Calculated properties

Crystal, Space group, Method, Remark, Result
LiScNiSi, F-43m, DFT (PBEsol), -, conventional cell volume 205.9 Å³; number of atoms in the cell 16
hexagonal Zr₃NiCu₂Al₃, "P6̄2m, hexagonal", EAM (force field), -, unit cell volume 148.1 Å³; number of formula units Z 1; volume per atom 16.46 Å³
PtAs2, Pa-3, r2SCANh, -, volume of the unit cell (12 atoms) 214.6 Å³; volume per atom 17.88 Å³
monoclinic Y₄Li₄Se₃STe₄, "Pm, monoclinic", HSE06 hybrid DFT, -, unit-cell volume 417.9 Å³; number of formula units Z 1
RhCo7, P-6m2, r2SCAN meta-GGA, -, cell volume V 89.34 Å³; number of atoms in the cell 8; volume per atom 11.17 Å³
cubic ScNiCuGa, "F4̄3m, cubic", revTPSS, -, cell volume V (Z = 4) 219.4 Å³; volume per atom 13.71 Å³
orthorhombic ordered AgIn₀.₅Ga₀.₅S₂, "Ama2, orthorhombic", DFT (PBE), -, cell volume 765.3 Å³; number of atoms in the cell 32
6H-silicon carbide, "P6₃mc, hexagonal", PET-OMat-S (machine-learned potential), -, volume of the conventional unit cell 125.8 Å³; number of atoms in the cell 12
SrPd2As2, Fmmm, DFT (PBEsol), -, unit cell volume 388.6 Å³; number of formula units Z 4
Fe2As, P4/nmm, HSE03, -, cell volume (6 atoms) 87.40 Å³
Cs2VF2I4, I4/mmm, PET-OMat-S (machine-learned potential), -, unit cell volume (Z = 2) 779.1 Å³; volume per atom 43.29 Å³
triclinic Na₃LiWO₅, "P1̄, triclinic", r2SCAN meta-GGA, -, unit cell volume (20 atoms) 226.4 Å³
AlLaZnIn2, I-4m2, PBEsol+D3(BJ), -, unit cell volume 220.7 Å³; number of formula units Z 2; volume per atom 22.07 Å³
trigonal Sn₂VSe₅Te, "P3m1, trigonal", r2SCAN+rVV10, -, unit cell volume 228.0 Å³; number of atoms in the cell 9
orthorhombic HgCdSSe, "Pmm2, orthorhombic", Stillinger-Weber (force field), -, conventional cell volume 105.6 Å³; number of formula units Z 1; volume per atom 26.41 Å³
Ga4AlP2Sb3, P1, r2SCAN meta-GGA, -, cell volume V 251.5 Å³; number of atoms in the cell 10
cubic Hf₃Zn₃N, "Fd3̄m, cubic", DFT (PBEsol), -, unit cell volume 1671 Å³; number of formula units Z 16
SrSn3, P63/mmc, r2SCAN meta-GGA, -, conventional cell volume (Z = 2) 238.0 Å³
monoclinic ordered PtGeTe₀.₅Se₀.₅, "P2₁, monoclinic", DFT (PBEsol), -, conventional cell volume 232.3 Å³; number of atoms in the cell 12; volume per atom 19.36 Å³
tetragonal TiZrBi, "P4/nmm, tetragonal", HSE06 hybrid DFT, -, cell volume V 133.4 Å³; number of atoms in the cell 6
VSn2, I4/mcm, DFT (PBEsol), -, volume of the unit cell 235.2 Å³; number of atoms in the cell 12
KCdCl3, Pnma, DFT (PBE), -, volume of the unit cell 547.8 Å³; number of formula units Z 4
cubic Ba₂ErBiO₆, "Fm3̄m, cubic", LDA+U, -, unit-cell volume 607.1 Å³; number of atoms in the cell 40
cubic TaIrCu₄, "F4̄3m, cubic", HSE06 hybrid DFT, -, cell volume V (24 atoms) 304.2 Å³
tetragonal VRh₂Al₂, "P4mm, tetragonal", DFT (PBE), -, volume of the conventional unit cell (20 atoms) 271.2 Å³; volume per atom 13.56 Å³
triclinic C₈H₁₆N₂O₈S₂, "P1̄, triclinic", rVV10, doubtful: the cell isn't fully relaxed, volume of the conventional unit cell (36 atoms) 324.6 Å³; volume per atom 9.016 Å³
tetragonal ScInN₂, "P4̄m2, tetragonal", PET-MAD-S 1.6 (machine-learned potential), -, cell volume V 60.44 Å³; number of formula units Z 1
cubic perovskite BaPaO₃, -, r2SCAN meta-GGA, -, unit cell volume (Z = 1) 90.55 Å³
orthorhombic Hf₂Ag₅Au₃, "Amm2, orthorhombic", PET-MAD-S 1.6 (machine-learned potential), -, unit-cell volume 363.4 Å³; number of formula units Z 2; volume per atom 18.17 Å³
alpha-B, R-3m, r2SCAN meta-GGA, -, "volume of the conventional unit cell (hexagonal axes, 36 atoms) 259.9 Å³; volume per atom 7.220 Å³"
monoclinic stannic oxide, "Cc, monoclinic", SevenNet-l3i5 (machine-learned potential), -, volume of the conventional unit cell 575.5 Å³; number of formula units Z 8
hexagonal Na₂AgAuS₂, "P6̄m2, hexagonal", HSE06 hybrid DFT, -, cell volume (6 atoms) 125.7 Å³; volume per atom 20.95 Å³